At the HSE06 + SOC level, holes in ZnInGaTe2Se2 in C2 shows a (PF/τ)_max (300 K, abs(S) ≥ 100 μV/K) of 3.6 ×10¹⁰ W/(m K² s) and a (PF/τ)_max (600 K, abs(S) ≥ 100 μV/K) of 22 ×10¹⁰ W/(m K² s).

According to HSE06 + SOC, p-type conduction in F4Ge2O in #9 (remark: The holes are so heavy that they may hop rather than move in bands, which the calculation assumes) has a maximum power factor per unit relaxation time (PF/τ) at 300 K of 5.7 ×10¹⁰ W/(m K² s), a maximum power factor per unit relaxation time (PF/τ) at 600 K of 11 ×10¹⁰ W/(m K² s) and a maximum power factor per unit relaxation time (PF/τ) at 900 K of 13 ×10¹⁰ W/(m K² s).

According to r2SCAN + SOC, holes in CuInTiS4 in Imma (remark: The undoped crystal's own electrons and holes change the coefficient by 10 μV/K or more up to 10¹⁹ per cm³ at 300 K, up to 10²⁰ at 600 K and up to 10²¹ at 900 K, and the second set's often at heavier doping and lower temperature too. Those values hang on the gap, and on giving electrons and holes the same relaxation time. r2SCAN can close a real gap. HSE06 gives these bands a gap of 0.58 eV) has a maximum power factor per unit relaxation time (PF/τ) at 300 K of 16 ×10¹⁰ W/(m K² s), a maximum power factor per unit relaxation time (PF/τ) at 600 K of 36 ×10¹⁰ W/(m K² s) and a maximum power factor per unit relaxation time (PF/τ) at 900 K of 45 ×10¹⁰ W/(m K² s).

According to r2SCAN + SOC, p-type conduction in Cu3S3Sc in #148 (remark: The undoped crystal's own electrons and holes change the coefficient by 10 μV/K or more up to 10¹⁸ per cm³ at 900 K, and the second set's often at heavier doping and lower temperature too. Those values hang on the gap, and on giving electrons and holes the same relaxation time. r2SCAN usually makes a gap too narrow. HSE06 gives these bands a gap of 1.95 eV) has a (PF/τ)_max (300 K, abs(S) ≥ 100 μV/K) of 15 ×10¹⁰ W/(m K² s).

According to r2SCAN + SOC, p-type conduction in silver tetrachloroaurate in #15 (remark: The undoped crystal's own electrons and holes change the coefficient by 10 μV/K or more up to 10¹⁸ per cm³ at 600 K and up to 10¹⁹ at 900 K, and the second set's often at heavier doping and lower temperature too. Those values, of which some even have their sign reversed, hang on the gap, and on giving electrons and holes the same relaxation time. r2SCAN usually makes a gap too narrow. HSE06 gives these bands a gap of 1.83 eV) has a maximum power factor per unit relaxation time (PF/τ) at 300 K of 12 ×10¹⁰ W/(m K² s).

At the r2SCAN + SOC level, p-type conduction in diniobium trioxide in #148 (remark: The undoped crystal's own electrons and holes change the coefficient by 10 μV/K or more up to 10¹⁸ per cm³ at 300 K, up to 10²⁰ at 600 K and up to 10²⁰ at 900 K, and the second set's often at heavier doping and lower temperature too. Those values hang on the gap, and on giving electrons and holes the same relaxation time. r2SCAN usually makes a gap too narrow. HSE06 gives these bands a gap of 0.49 eV) shows a maximum power factor per unit relaxation time (PF/τ) at 300 K of 4.1 ×10¹⁰ W/(m K² s), a maximum power factor per unit relaxation time (PF/τ) at 600 K of 9.0 ×10¹⁰ W/(m K² s) and a maximum power factor per unit relaxation time (PF/τ) at 900 K of 10 ×10¹⁰ W/(m K² s).

According to HSE06 + SOC, mobile electrons in Ba2NiO6Pt in #164 has a maximum power factor per unit relaxation time (PF/τ) at 300 K of 15 ×10¹⁰ W/(m K² s), a maximum power factor per unit relaxation time (PF/τ) at 600 K of 27 ×10¹⁰ W/(m K² s) and a maximum power factor per unit relaxation time (PF/τ) at 900 K of 33 ×10¹⁰ W/(m K² s).

At the r2SCAN + SOC level, electrons in Ca3Ti2O7 in I4/mmm shows a maximum power factor per unit relaxation time (PF/τ) at 300 K of 8.6 ×10¹⁰ W/(m K² s), a maximum power factor per unit relaxation time (PF/τ) at 600 K of 21 ×10¹⁰ W/(m K² s) and a maximum power factor per unit relaxation time (PF/τ) at 900 K of 32 ×10¹⁰ W/(m K² s).

At the r2SCAN + SOC level, p-type conduction in magnesium germanium diphosphide in #115 (remark: The undoped crystal's own electrons and holes change the coefficient by 10 μV/K or more up to 10¹⁸ per cm³ at 600 K and up to 10¹⁹ at 900 K, and the second set's often at heavier doping and lower temperature too. Those values, of which some even have their sign reversed, hang on the gap, and on giving electrons and holes the same relaxation time. r2SCAN usually makes a gap too narrow. HSE06 gives these bands a gap of 1.01 eV) shows a maximum power factor per unit relaxation time (PF/τ) at 300 K of 49 ×10¹⁰ W/(m K² s), a maximum power factor per unit relaxation time (PF/τ) at 600 K of 96 ×10¹⁰ W/(m K² s) and a maximum power factor per unit relaxation time (PF/τ) at 900 K of 130 ×10¹⁰ W/(m K² s).

According to HSE06 + SOC, p-type conduction in pyrite-type magnesium dioxide has a maximum power factor per unit relaxation time (PF/τ) at 300 K of 24 ×10¹⁰ W/(m K² s), a maximum power factor per unit relaxation time (PF/τ) at 600 K of 45 ×10¹⁰ W/(m K² s) and a maximum power factor per unit relaxation time (PF/τ) at 900 K of 56 ×10¹⁰ W/(m K² s).

According to HSE06 + SOC, p-type conduction in Cu2HgS2SiTe2 in #5 has a (PF/τ)_max (300 K, abs(S) ≥ 100 μV/K) of 3.6 ×10¹⁰ W/(m K² s).

According to HSE06 + SOC, p-type conduction in GaNb3O9 in #26 has a maximum power factor per unit relaxation time (PF/τ) at 300 K of 14 ×10¹⁰ W/(m K² s), a maximum power factor per unit relaxation time (PF/τ) at 600 K of 21 ×10¹⁰ W/(m K² s) and a maximum power factor per unit relaxation time (PF/τ) at 900 K of 25 ×10¹⁰ W/(m K² s).

At the HSE06 + SOC level, holes in CsPb(CO3)F in P-6m2 shows a (PF/τ)_max (300 K, abs(S) ≥ 100 μV/K) of 9.3 ×10¹⁰ W/(m K² s).

At the HSE06 + SOC level, p-type conduction in ClCs3O in #62 (remark: The holes are so heavy that they may hop rather than move in bands, which the calculation assumes) shows a maximum power factor per unit relaxation time (PF/τ) at 300 K of 9.5 ×10¹⁰ W/(m K² s), a maximum power factor per unit relaxation time (PF/τ) at 600 K of 11 ×10¹⁰ W/(m K² s) and a maximum power factor per unit relaxation time (PF/τ) at 900 K of 12 ×10¹⁰ W/(m K² s).

According to r2SCAN + SOC, mobile electrons in alpha-gallium germanium telluride (remark: The undoped crystal's own electrons and holes change the coefficient by 10 μV/K or more up to 10¹⁸ per cm³ at 600 K and up to 10¹⁹ at 900 K, and the second set's often at heavier doping and lower temperature too. Those values hang on the gap, and on giving electrons and holes the same relaxation time. r2SCAN usually makes a gap too narrow. HSE06 gives these bands a gap of 0.80 eV) has a maximum power factor per unit relaxation time (PF/τ) at 300 K of 16 ×10¹⁰ W/(m K² s), a maximum power factor per unit relaxation time (PF/τ) at 600 K of 41 ×10¹⁰ W/(m K² s) and a maximum power factor per unit relaxation time (PF/τ) at 900 K of 64 ×10¹⁰ W/(m K² s).

According to HSE06 + SOC, electrons in Ba2GeSe2S2 in P21/m has a maximum power factor per unit relaxation time (PF/τ) at 300 K of 4.2 ×10¹⁰ W/(m K² s), a maximum power factor per unit relaxation time (PF/τ) at 600 K of 12 ×10¹⁰ W/(m K² s) and a maximum power factor per unit relaxation time (PF/τ) at 900 K of 20 ×10¹⁰ W/(m K² s).